DFT (r2SCAN) gives Cu3(PO4)2·H2O (space group C2/c) an elastic constant C11 of 166 GPa, an elastic constant C12 of 78.0 GPa, an elastic constant C13 of 54.4 GPa, an elastic constant C22 of 285 GPa, an elastic constant C23 of 76.9 GPa and an elastic constant C33 of 137 GPa.
DFT (r2SCAN) gives LaAl3Ge (space group I4mm) an elastic constant C11 of 110 GPa, an elastic constant C12 of 53.3 GPa, an elastic constant C13 of 56.2 GPa, an elastic constant C33 of 124 GPa, an elastic constant C44 of 21.4 GPa and an elastic constant C66 of 46.4 GPa.
DFT (r2SCAN) predicts that Ca2MgMnSe4 (space group P2/m) has an elastic constant C11 of 108 GPa, an elastic constant C12 of 35.9 GPa, an elastic constant C13 of 35.6 GPa, an elastic constant C22 of 106 GPa, an elastic constant C23 of 37.6 GPa and an elastic constant C33 of 106 GPa.
r²SCAN+U gives MnCr3(PO4)6 (space group P1) an elastic constant C44 of 50.0 GPa, an elastic constant C55 of 48.3 GPa, an elastic constant C66 of 64.9 GPa, an elastic constant C14 of -1.9 GPa, an elastic constant C15 of 4.2 GPa and an elastic constant C16 of -1.3 GPa.
r²SCAN+rVV10 and r²SCAN predicts that InGaS3 (space group Cmc2_1) has an elastic constant C11 of 118 GPa, an elastic constant C12 of 21.3 GPa, an elastic constant C13 of 31.5 GPa, an elastic constant C22 of 40.5 GPa, an elastic constant C23 of 12.3 GPa and an elastic constant C33 of 128 GPa.
r²SCAN+U predicts that CrTiF6 (space group P-1) has an elastic constant C24 of -27.8 GPa, an elastic constant C25 of -3.8 GPa, an elastic constant C26 of 4.0 GPa, an elastic constant C34 of 2.0 GPa, an elastic constant C35 of 3.2 GPa and an elastic constant C36 of 2.6 GPa.
DFT (r2SCAN) predicts that Pd4Ga3 (space group R-3) has an elastic constant C15 of -27.1 GPa.
DFT (r2SCAN) gives Gd2IrO6 (space group P2_12_12_1) an elastic constant C11 of 224 GPa, an elastic constant C12 of 109 GPa, an elastic constant C13 of 110 GPa, an elastic constant C22 of 220 GPa, an elastic constant C23 of 88.5 GPa and an elastic constant C33 of 201 GPa.